Computed values

According to r²SCAN, trigonal Ba$_3$InSn$_2$O$_9$ (P$\bar{3}$m1) has a Curie temperature (Tc) of 83 K, a magnetic transition temperature (MFA) of 108 K, a Curie-Weiss temperature θ$_{CW}$ of 108 K and a magnon bandwidth W of 498 meV.

According to r²SCAN, trigonal CuIrTeO$_6$ (P$\bar{3}$1c) has a Curie temperature (Tc) of 346 K, a magnetic transition temperature (MFA) of 472 K, a Curie-Weiss temperature θ$_{CW}$ of 471 K and a magnon bandwidth W of 336 meV.

At the r²SCAN level, tetragonal Ti$_2$CoGa$_2$ (I4$_1$/amd) shows a Curie temperature (Tc) of 54 K, a magnetic transition temperature (MFA) of 67 K, a Curie-Weiss temperature θ$_{CW}$ of 67 K and a magnon bandwidth W of 194 meV.

At the r²SCAN+U level, RbMnF4 (P21/c) shows a Curie temperature (Tc) of 38 K, a magnetic transition temperature (MFA) of 89 K, a Curie-Weiss temperature θ$_{CW}$ of 89 K and a magnon bandwidth W of 22 meV. In experiments on RbMnF4 (P21/c), the Curie-Weiss temperature is -7 K (powder, magnetic susceptibility).